Calculated properties

A pair made of substitutional Ge on the Si site and substitutional Hf on the Si site in beta-Si<sub>3</sub>N<sub>4</sub> was studied in HSE06 hybrid DFT, where its metastable transition level ε(0/-1) measured from the VBM equals 4.69 eV, its metastable transition level ε(0/-1) measured down from the CBM equals 1.09 eV, its metastable transition level ε(-1/-2) measured from the VBM equals 4.07 eV and its metastable transition level ε(-1/-2) measured down from the CBM equals 1.70 eV.